First-principles data

According to r²SCAN, PuSiPO [Pmc2₁] has an energy above hull (E_hull) of 566 meV atom⁻¹, an energy of cohesion of 4.84 eV atom⁻¹, a D(E_F) of 0.57 per eV per atom, a bare electronic specific heat coefficient γ of 5.36 mJ/(mol K²), a ρ of 7.10 g/cm3 and a ΔH_f (incl. SOC) of -1.286 eV atom⁻¹.
According to r²SCAN, cubic Sc₂O₃ [Ia3̄] has a phonon contribution to the entropy (T = 50 K) of 1.5 J/(mol K), a phonon contribution to the entropy (T = 100 K) of 11.0 J/(mol K), a phonon contribution to the entropy (T = 200 K) of 44.5 J/(mol K), a phonon contribution to the entropy (T = 298 K) of 77.5 J/(mol K), a phonon contribution to the entropy (T = 600 K) of 152.0 J/(mol K) and a phonon contribution to the entropy (T = 1000 K) of 213.0 J/(mol K). As measured, Sc2O3 (Ia-3) has a standard entropy of 77 J/(mol K) (298 K).
According to r2SCAN+rVV10, Mg2Ga2Se2S3 [P-3m1] has a C_V at 50 K of 47.7 J/(mol K), a C_V at 100 K of 118.8 J/(mol K), a C_V at 200 K of 183.6 J/(mol K), a C_V at 298 K of 204.3 J/(mol K), a C_V at 600 K of 218.7 J/(mol K) and a C_V at 1000 K of 222.3 J/(mol K).
According to r²SCAN, Pd₂NbAl [P4/mmm] has a C_V at 50 K of 25.6 J/(mol K), a C_V at 100 K of 60.4 J/(mol K), a C_V at 200 K of 85.6 J/(mol K), a C_V at 298 K of 92.8 J/(mol K), a C_V at 600 K of 98.0 J/(mol K) and a C_V at 1000 K of 99.2 J/(mol K).
According to PBEsol+DMFT, MoCo5Al2 [R-3m] has a linear specific heat coefficient γ of 112.16 mJ/(mol K²).
At the PET-OMAD-S (machine-learned potential) level, wurtzite ZnSe [P6₃mc] (at 2 gigapascals) shows a minimum optical phonon frequency ω_min at the Γ point (imaginary modes negative) of 48.97 1/cm, an orientation-averaged linear thermal expansion coefficient α_L(300 K) of 3.854 ppm/°C, an in-plane (⊥ c) coefficient of linear thermal expansion at room temperature of 3.421 ppm/°C, a linear thermal expansion coefficient parallel to the c axis at room temperature of 4.720 ppm/°C, a Grüneisen parameter at room temperature of 0.458 and a molar heat capacity at constant pressure and 300 K of 47.18 J/(mol K). Measurements on ZnSe (F-43m) at ambient pressure find a linear thermal expansion coefficient of 7 10⁻⁶/K (298 K, approximate value), a Grüneisen parameter of 0.75 (high-temperature value, thermal expansion) and a heat capacity of 49 J/(mol K) (300 K). Measurements on ZnSe (sphalerite, F-43m) at ambient pressure find a linear thermal expansion coefficient of 7.2 10⁻⁶/K. Measurements on ZnSe (zincblende, F-43m) at ambient pressure find a linear thermal expansion coefficient of 7.6 10⁻⁶/K.
According to PBEsol+DMFT, L10 PtPd has a linear specific heat coefficient γ of 8.214 mJ/(mol K²).
According to r2SCAN+rVV10, C₇H₃N₂NaO₆ [P3₁21] has a phonon contribution to the entropy (T = 50 K) of 34 J/(mol K), a phonon contribution to the entropy (T = 100 K) of 89 J/(mol K), a phonon contribution to the entropy (T = 200 K) of 184 J/(mol K), a phonon contribution to the entropy (T = 298 K) of 264 J/(mol K), a phonon contribution to the entropy (T = 600 K) of 462 J/(mol K) and a phonon contribution to the entropy (T = 1000 K) of 652 J/(mol K).
According to r²SCAN, TaNb₂Si₂ [P4/mbm] has an energy above hull (E_hull) of 13 meV atom⁻¹, an energy of cohesion of 6.72 eV atom⁻¹, a D(E_F) of 0.59 per eV per atom, a bare electronic specific heat coefficient γ of 6.90 mJ/(mol K²), a ρ of 8.91 g/cm3 and a ΔH_f (incl. SOC) of -0.698 eV atom⁻¹.
At the PBEsol+DMFT level, Hf5Ni [P2/m] shows a linear specific heat coefficient γ of 23.280 mJ/(mol K²).
At the r²SCAN level, Ba₃Cu₂Al₉ [Immm] shows an energy above hull (E_hull) of 96 meV atom⁻¹, an energy of cohesion of 3.51 eV atom⁻¹, a D(E_F) of 0.27 per eV per atom, a bare electronic specific heat coefficient γ of 9.0 mJ/(mol K²) and a ρ of 3.96 g/cm3.
At the PBEsol+DMFT level, a PdNi₃(101̄0) slab [R3̄m] (d_slab = 3.7 Å) shows a linear specific heat coefficient γ of 184.76 mJ/(mol K²).
According to r²SCAN, Ba2PtAu6Bi [C2/m] has an energy above hull (E_hull) of 107 meV atom⁻¹, an energy of cohesion of 3.75 eV atom⁻¹, a D(E_F) of 0.33 per eV per atom, a bare electronic specific heat coefficient γ of 7.8 mJ/(mol K²), a ρ of 11.73 g/cm3 and a ΔH_f (incl. SOC) of -0.471 eV atom⁻¹.
According to r²SCAN, antiperovskite Mn₃SnN [Pm3̄m] has an energy above hull (E_hull) of 0.0 meV atom⁻¹, an energy of cohesion of 3.88 eV atom⁻¹, a D(E_F) of 0.32 per eV per atom, a bare electronic specific heat coefficient γ of 3.75 mJ/(mol K²), a ρ of 7.24 g/cm3 and a ΔH_f (incl. SOC) of -0.331 eV atom⁻¹.
At the r²SCAN level, Hf₃In [Pm3̄n] shows a minimum optical phonon frequency ω_min at the Γ point (imaginary modes negative) of 78.78 1/cm, an orientation-averaged linear thermal expansion coefficient α_L(300 K) of 9.034 ppm/°C, a Grüneisen parameter at room temperature of 1.601, a molar heat capacity at constant pressure and 300 K of 100.72 J/(mol K) and a standard entropy at 298.15 K of 170.12 J/(mol K).
At the r²SCAN level, La₂Ti₂O₇ [C2/m] shows a phonon contribution to the entropy (T = 50 K) of 24 J/(mol K), a phonon contribution to the entropy (T = 100 K) of 74 J/(mol K), a phonon contribution to the entropy (T = 200 K) of 172 J/(mol K), a phonon contribution to the entropy (T = 298 K) of 250 J/(mol K), a phonon contribution to the entropy (T = 600 K) of 416 J/(mol K) and a phonon contribution to the entropy (T = 1000 K) of 549 J/(mol K).